Calculated properties

r²SCAN gives Sr2AgO4 in I4/mmm a computed energy band gap of 0.0 eV. WC predicts that Cu2HgPbS4 in I-42m (3 GPa) has a computed energy band gap of 0.0 eV.